Calculated properties

1. CaCu2Sn2 in P4/nmm: DFT-PBEsol volume per atom 20.5 Å³ per atom
2. Co8Nb2TaTi in P-4m2, neutral Nb_{Co} center (site 2 of 2), pure-element reservoirs, 24-atom supercell: r2SCAN+rVV10 (remark: doubtful: it includes the strain energy of another functional's geometry) formation enthalpy 0.62 eV